Calculated properties

| crystal | symmetry | method | remark | result |
|---|---|---|---|---|
| HgAg<sub>2</sub>GeTe<sub>2</sub>S<sub>2</sub> | #42 | r²SCAN with spin–orbit coupling | The undoped crystal's own electrons and holes change the coefficient by 10 μV/K or more up to 10¹⁹ per cm³ at 300 K, up to 10²⁰ at 600 K and up to 10²⁰ at 900 K, and the second set's often at heavier doping and lower temperature too. Those values, of which some even have their sign reversed, hang on the overlap, and on giving electrons and holes the same relaxation time. r2SCAN can close a real gap. HSE06 gives these bands a gap of 0.43 eV | undoped Seebeck coefficient (300 K) -31 μV/K; undoped Seebeck coefficient (600 K) -40 μV/K; undoped Seebeck coefficient (900 K) -48 μV/K |
| Al<sub>5</sub>C<sub>3</sub>N | #194 | r²SCAN with spin–orbit coupling | - | undoped Seebeck coefficient (900 K) -728 μV/K |
| Ba<sub>3</sub>Si<sub>4</sub> | #136 | r²SCAN with spin–orbit coupling | The undoped crystal's own electrons and holes change the coefficient by 10 μV/K or more up to 10¹⁹ per cm³ at 300 K, up to 10²⁰ at 600 K and up to 10²¹ at 900 K, and the second set's often at heavier doping and lower temperature too. Those values, of which some even have their sign reversed, hang on the gap, and on giving electrons and holes the same relaxation time. r2SCAN usually makes a gap too narrow. HSE06 gives these bands a gap of 0.33 eV | undoped Seebeck coefficient (300 K) -67 μV/K; undoped Seebeck coefficient (600 K) -94 μV/K; undoped Seebeck coefficient (900 K) -128 μV/K |
| PtCa<sub>2</sub>O<sub>4</sub> | #55 | r²SCAN with spin–orbit coupling | The undoped crystal's own electrons and holes change the coefficient by 10 μV/K or more up to 10¹⁸ per cm³ at 900 K, and the second set's often at heavier doping and lower temperature too. Those values hang on the gap, and on giving electrons and holes the same relaxation time. r2SCAN usually makes a gap too narrow. HSE06 gives these bands a gap of 2.85 eV | undoped Seebeck coefficient (a, 900 K) -518 μV/K; undoped Seebeck coefficient (b, 900 K) 670 μV/K; undoped Seebeck coefficient (c, 900 K) -484 μV/K |